DFT results

In experiments on LiCdBO3 (P-6), the density is 4.5 g/cm³ (hexagonal, single crystal). At the hybrid DFT (HSE06) level, hexagonal lithium cadmium borate shows a theoretical direct band gap of 4.16 eV, a D_calc of 4.53 g/cm^3 and an E_compound − E_competing phases of -35 meV atom⁻¹.
According to DFT (r2SCAN), Pt3Zn2O8 [P2/m] has a theoretical direct band gap of 1.06 eV.